Calculations on NaUTiS4 (space group #74) with r2SCAN yield a distance to the convex hull of 64 meV per atom, an E_coh of 4.95 eV per atom, a density of states at the Fermi level of 0.46 per eV per atom, a Sommerfeld parameter γ from the bare DOS at E_F of 7.63 mJ/(mol K²), a ρ of 4.42 g/cm3 and a formation energy with SOC of -1.655 eV per atom.